With r²SCAN+SOC, we obtain for In$_2$PdClBr$_3$ (Amm2) a unit cell volume (14 atoms) of 465.0 Å³.
With r²SCAN, we obtain for ordered Hf$_{0.5}$Ti$_{0.5}$S$_2$ (Pmn2$_1$) a unit cell volume (12 atoms) of 267.7 Å³.
Calculations on KZnSb (P$\bar{6}$m2) with r²SCAN yield a unit cell volume (Z = 1) of 94.56 Å³ and a volume per atom of 31.52 Å³.
Calculations on Zr$_6$C (P$\bar{3}$1m) with MS-PBEl yield a unit cell volume of 148.5 Å³, a number of formula units Z of 1 and a volume per atom of 21.21 Å³.
With r²SCAN, we obtain for CaLaO(O$_2$)F (Cm) a unit cell volume of 177.1 Å³, a number of formula units Z of 2 and a volume per atom of 14.76 Å³.
With r²SCAN+rVV10, we obtain for ZrTe$_2$ (P6$_3$mc) a unit cell volume of 189.8 Å³, a number of atoms in the cell of 6 and a volume per atom of 31.63 Å³.
With r²SCAN, we obtain for Cu6SnO8 (Fm-3m) a unit cell volume (Z = 4) of 766.2 Å³.
With HSE, we obtain for CaBiSe$_3$ (C2/m) a unit cell volume of 630.3 Å³ and a number of atoms in the cell of 20.
With r²SCAN, we obtain for RhTaO$_4$ (I4$_1$md) a unit cell volume of 269.3 Å³ and a number of formula units Z of 4.
With rVV10, we obtain for MgGeSe$_2$ (P6$_3$mc) a unit cell volume of 215.2 Å³ and a number of formula units Z of 2.
Calculations on CaZnSSe (P3m1) with rSCAN yield a unit cell volume of 212.4 Å³ and a number of formula units Z of 2.
With r²SCAN, we obtain for Cr$_5$NiIr$_6$ (Immm) a unit cell volume (Z = 2) of 321.1 Å³.
With LDA, we obtain for LaCoBN (P4/nmm) a unit cell volume of 97.61 Å³ and a number of formula units Z of 2.
With r²SCAN+rVV10, we obtain for PtB (P6$_3$/mmc) a unit cell volume of 44.83 Å³ and a number of atoms in the cell of 4.
Calculations on TaRhSn (F$\bar{4}$3m) with PET-MAD-S 1.6+D3(BJ) (machine-learned potential) yield a unit cell volume (Z = 4) of 230.0 Å³ and a volume per atom of 19.17 Å³.
Calculations on Bi$_2$IrTe$_5$ (P$\bar{1}$) with r²SCAN yield a unit cell volume (Z = 8) of 2141 Å³ and a volume per atom of 33.46 Å³.